Computed values

At the hybrid DFT (HSE06) level, Na3ScNp2S6 (C2/m, #12) shows a computed least direct gap of 1.66 eV.
According to hybrid DFT (HSE06), the (110) surface of BiIrSe (P213) (ending in half a plane of Se over Ir, from the bulk band edges) has a surface electron affinity of 3.99 eV.
At the MS-B86bl level, Ba5Sb2OSe (P4/mmm, #123) shows a volume of 38.1 Å³ per atom.
At the r2SCAN+rVV10 level, CaIn2Bi2 (I4/mmm, #139) shows a quadrupole coupling size (In) of 251 MHz, a highest NQR line (In) of 41.9 MHz, a field gradient Vzz (Bi) of 52.3 ×10²¹ V/m², a field gradient's asymmetry (Bi) of 0.00, a quadrupole coupling size (Bi) of 534 MHz and a highest NQR line (Bi) of 89.0 MHz.
At the r2SCAN+rVV10 level, a film of SiO2(001) (P4_12_12) on TeO2(100) shows a shortest distance across of 1.63 Å.
At the r2SCAN+rVV10 level, ZnCl2·3H2O (P-1, #2) shows a nearest neighbours (O–H) of 0.97 Å, a nearest neighbours (Zn–O) of 2.04 Å, a nearest neighbours (H–Cl) of 2.21 Å and a nearest neighbours (Zn–Cl) of 2.24 Å.
According to PET-OMat-S (machine-learned potential), ErCuGe (P6_3/mmc, #194) (remark: without LO-TO splitting) has a top optical phonon of 240 cm⁻¹.
At the r2SCAN+rVV10 level, Cs2NaGdAt6 (Fm-3m, #225) shows a mean spins with what they induce (Gd) of 7 μB.
According to hybrid DFT (HSE06), GaZr2(PO4)3(01-12) surface (R-3c, #167) (half a layer of GaO2 termination above PO2, from the bulk band edges) has a surface ionization energy of 8.12 eV.
At the r2SCAN+rVV10 level, epsilon-Cu3Sn (Pmmn) shows an energy of formation of 0.01 eV per atom. As measured, Cu3Sn (Pmmn) has a formation enthalpy of -32.8 kJ/mol (orthorhombic Cu3Ti type).
According to r2SCAN+rVV10, a film of Ta(110) on cubic CuI(110) has a shortest distance across of 2.57 Å and an interface dipole of 0.824 eV.
At the DFT-PBEsol level, Ti3CrCo4Si4 (Pm, #6) shows an energy of formation of -0.78 eV per atom.
According to DFT (r2SCAN), Zr4CoRu3 (P4/mmm, #123) has an absorption of a small sphere in water (400 to 700 nm) of 10 μm²/μm³ and an absorption of a small sphere in water (700 to 1350 nm) of 4.7 μm²/μm³.
At the r2SCAN+rVV10 with HSE06 band edges level, CeO2(110) on top of CuGaS2(110) shows a valence offset (film less substrate) of -2.20 eV and a conduction offset (film less substrate) of -0.911 eV.
At the DFT-PBEsol level, Cs2KInBrCl3 (Pm, #6) shows a mean electronic relative permittivity of 3.046 and a long-wavelength refractive index (mean over directions) of 1.745.
According to r2SCAN+rVV10, glassy Si0.68Li0.21Y0.11O1.63 (remark: a learned potential made the glass; this method failed its lab check; its conductivities tend to be low) has a Allen-Feldman thermal conductivity (600 K) of 1.04 W/(m K).